Task: estimate the r²SCAN+U result for trigonal NaInUCl6 (P-31c, #163).
Answer: conduction-band effective mass parallel to the ab plane 27 m₀ and electron effective mass along the c axis 30 m₀

Q: What does r²SCAN+U give for orthorhombic Mn2ScO5 (Pbam, #55)?
A: The electron effective mass along the c axis is 1.3 m₀ and the electron effective mass along b is 4.3 m₀.

Q: What does r²SCAN+rVV10 give for Rb(H2)(SeH) (Pmc21)?
A: The effective mass of electrons along the crystallographic a axis is 0.76 m₀, the electron effective mass along b is 1.3 m₀ and the electron effective mass along the c axis is 2.7 m₀.

Task: estimate the r²SCAN+rVV10 result for triclinic CsSnSe3 (P-1, #2).
Answer: electron effective mass in a direction tilted 18 degrees from the c axis 0.30 m₀, me* (12° from [100]) 0.97 m₀ and electron effective mass m* along a direction tilted 12° from the reciprocal axis b* 1.7 m₀